Simulation summary

| formula | space group | functional | result |
|---|---|---|---|
| Co₂Pt intermetallic | #63 | DFT (r2SCAN) | unit cell volume (12 atoms) 149.2 Å³ |
| WMoSTe3 | P3m1 | rev-vdW-DF2 | unit cell volume 280.5 Å³; number of formula units Z 2 |
| Ta₃Cr₂ intermetallic | #139 | DFT-PBEsol | unit cell volume (10 atoms) 150.2 Å³ |
| SnGe | R-3m | GAM | unit cell volume (hexagonal axes) 388.6 Å³; number of atoms in the cell 12; volume per atom 32.39 Å³ |
| YIG (Y₃Fe₅O₁₂) | #230 | HSE06+D3 | unit cell volume (Z = 8) 1854 Å³ |
| RbSc(CO₃)₂ | #166 | r2SCAN+rVV10 | unit cell volume (hexagonal axes) 390.0 Å³; number of formula units Z 3; volume per atom 13.00 Å³ |
| V4Al23 | P63/mmc | SevenNet-0 (machine-learned potential) | unit cell volume (54 atoms) 870.9 Å³ |
| Ta₅W₄Al intermetallic | #123 | hybrid DFT (HSE06) | unit cell volume (10 atoms) 167.5 Å³ |
| barium copper plutonium telluride BaCuPuTe₃ | #63 | r2SCAN+rVV10 | unit cell volume 762.2 Å³; number of formula units Z 4 |
| Ag₈Al₃ intermetallic | #12 | DFT (r2SCAN) | unit cell volume (22 atoms) 364.5 Å³; volume per atom 16.57 Å³ |
| Na₁₀In₂Se₃S₅ | #1 | DFT-PBEsol | unit cell volume 481.7 Å³; number of formula units Z 1 |
| LiAgGa₂Se₃Te | #1 | DFT (r2SCAN) | unit cell volume 204.5 Å³; number of atoms in the cell 8 |
| Ra₄SO₃ | #12 | DFT (r2SCAN) | unit cell volume (Z = 2) 439.3 Å³ |
| TaAsTe | #71 | DFT (r2SCAN) | unit cell volume (Z = 4) 254.4 Å³; volume per atom 21.20 Å³ |
| tantalum molybdenum nitride Ta₂MoN₅ | #5 | DFT (r2SCAN) | unit cell volume 401.3 Å³; number of atoms in the cell 32 |
| Al₃Ti₂N₃O₄ | #119 | SevenNet-l3i5 (machine-learned potential) | unit cell volume 266.1 Å³; number of atoms in the cell 24 |
| RuNi | R-3m | PET-MAD-S 1.6 (machine-learned potential) | unit cell volume (hexagonal axes) 72.68 Å³; number of atoms in the cell 6 |
| La₃Au₄Al₂ intermetallic | #12 | DFT (r2SCAN) | unit cell volume 428.2 Å³; number of atoms in the cell 18 |
| Ag5Si | Amm2 | hybrid DFT (HSE06) | unit cell volume (Z = 2) 205.3 Å³; volume per atom 17.11 Å³ |
| gallium aluminum arsenide Ga₂AlAs₃ | #164 | DFT (r2SCAN) | unit cell volume 112.4 Å³; number of formula units Z 1 |
| FeVO4 | Cmmm | DFT (r2SCAN) | unit cell volume (12 atoms) 111.4 Å³ |
| beryllium arsenide BeAs | #216 | r2SCAN+rVV10 | unit cell volume 135.9 Å³; number of atoms in the cell 8 |
| rutile niobium dioxide | - | DFT (r2SCAN) | unit cell volume (Z = 2) 70.63 Å³; volume per atom 11.77 Å³ |
| CdI2-type zirconium disulfide | - | DFT-PBE | unit cell volume 79.56 Å³; number of atoms in the cell 3 |